- Ba₂Sr₂Bi₂S (barium strontium bismuth sulfide) (space group I4/mmm, No. 139): r2SCAN+rVV10 shifted to the HSE06 gap calculated onset energy in excess of the band gap Eg 0.12 eV, energy at which direct absorption first reaches 10 per micrometre 1.81 eV, direct optical absorption coefficient α at λ = 589 nm 20 per μm, ideal PCE at 0.5 μm absorber thickness (direct transitions only) 28.6 %
- Ba₂CeBe₂As₄ (barium cerium beryllium arsenide) (space group C2/m, No. 12): r2SCAN+rVV10 shifted to the HSE06 gap calculated onset energy in excess of the band gap Eg 0.45 eV, energy at which direct absorption first reaches 10 per micrometre 1.54 eV, direct optical absorption coefficient α at λ = 589 nm 26 per μm, ideal PCE at 0.5 μm absorber thickness (direct transitions only) 19.7 %